First-principles data

YGaN2 in R-3m was studied in TPSS, where its unit-cell volume (hexagonal axes) equals 145.2 Å³ and its number of atoms in the cell equals 12.
Within HSE06, Y$_3$Pd$_2$Al intermetallic in P4/mmm is found to have a conventional cell volume (Z = 1) of 134.2 Å³.
Cl (elemental chlorine) in Cmce was studied in rev-vdW-DF2, where its unit-cell volume equals 206.8 Å³ and its number of atoms in the cell equals 8.
Sr$_6$Ge$_5$N$_2$ in Pmmn was studied in r2SCAN, where its unit cell volume (Z = 2) equals 659.4 Å³.
Within PBEsol, the nickel zinc arsenide NiZnAs in P4/nmm is found to have a volume of the conventional unit cell (6 atoms) of 84.79 Å³ and a volume per atom of 14.13 Å³.
Within r2SCAN+rVV10, Ba$_8$As$_3$PCl$_4$ in R$\bar{3}$m is found to have a volume of the unit cell (hexagonal axes) of 1710 Å³ and a number of formula units Z of 3.
Within PBE+U, the silver manganese copper fluoride AgMnCu$_2$F$_7$ in C2/m is found to have a cell volume V of 313.3 Å³ and a number of formula units Z of 2.
Within LAK, YbP (ytterbium(III) phosphide) in Fm$\bar{3}$m is found to have a cell volume V (8 atoms) of 181.0 Å³ and a volume per atom of 22.63 Å³.
Within r2SCAN, Sr2Ag5Al5 in Pmmm is found to have a cell volume V (12 atoms) of 244.4 Å³.
ordered Hf$_{1.5}$Ti$_{0.5}$Rh in P4mm was studied in LDA, where its cell volume V equals 101.1 Å³ and its number of atoms in the cell equals 6.
Within r2SCAN, hexagonal cadmium monosulfide is found to have a unit cell volume (4 atoms) of 101.6 Å³.
ordered Sn$_{0.5}$Ge$_{0.5}$AlO$_3$ in R3 was studied in SevenNet-0 (machine-learned potential), where its unit cell volume (hexagonal axes, 30 atoms) equals 314.8 Å³.
Within PBEsol, CoPtCu$_2$ intermetallic in C2/m is found to have a cell volume of 98.79 Å³ and a number of atoms in the cell of 8.
Mo (molybdenum) was studied in MEAM (force field), where its cell volume (2 atoms) equals 31.15 Å³.
the lead zirconium hafnium oxide Pb$_2$ZrHfO$_6$ in R3m was studied in HSE06, where its unit cell volume (hexagonal axes) equals 436.5 Å³ and its number of formula units Z equals 3.
wurtzite CdTe in P63mc was studied in r2SCAN+D3(BJ), where its unit-cell volume equals 137.4 Å³ and its number of atoms in the cell equals 4.
Within PBE, ZrSiN2O in Cc is found to have a cell volume (20 atoms) of 313.1 Å³ and a volume per atom of 15.65 Å³.
Within r2SCAN, the calcium iridium nitride Ca$_2$IrN$_2$ in I4/mmm is found to have a volume of the conventional unit cell (10 atoms) of 160.6 Å³ and a volume per atom of 16.06 Å³.
AgTe in Pnma was studied in r2SCAN+rVV10, where its unit cell volume (32 atoms) equals 828.2 Å³ and its volume per atom equals 25.88 Å³.
Within r2SCAN, SnGaScSrBaO$_3$ in P4/nmm is found to have a unit cell volume of 302.9 Å³ and a number of atoms in the cell of 16.
the cesium copper hydride CsCuH$_2$ in C2/c was studied in r2SCAN, where its unit cell volume equals 311.8 Å³, its number of atoms in the cell equals 16 and its volume per atom equals 19.49 Å³.
Within r2SCAN+U, CuO$_2$ (copper dioxide) in C2/c is found to have a unit cell volume of 121.6 Å³ and a number of atoms in the cell of 12.
Within r2SCAN+rVV10, AlC$_4$N$_2$H$_4$Br$_3$ in C2/c is found to have a unit-cell volume (56 atoms) of 841.7 Å³.
ordered Cd$_{0.75}$Hg$_{0.25}$S$_{0.5}$Se$_{0.5}$ in R3m was studied in r2SCAN, where its unit cell volume (hexagonal axes) equals 656.8 Å³, its number of atoms in the cell equals 24 and its volume per atom equals 27.37 Å³.